Calculated properties

[r2SCAN+rVV10] Pa-3 PdAs2(110) on Pnma LaLuO3(001): closest atomic contact across the interface = 2.17 Å, interfacial dipole = 0.94 eV
[r2SCAN] Au₈Zn₃In₂ (Cmmm): mean ε2 over 800–2500 nm (interband only, no Drude term) = 38
[r2SCAN] rock-salt MgO, hydrogen–lithium defect pair (Hᵢ–Li_Mg): metastable (-1/0) defect level above the top of the valence band = 5.49 eV, metastable (-2/-1) defect level above the top of the valence band = 4.12 eV
[r2SCAN] CuAuF₄ (P-1): E(VB) − E(VB−1) in the spin channel of the valence-band maximum = 0.04 eV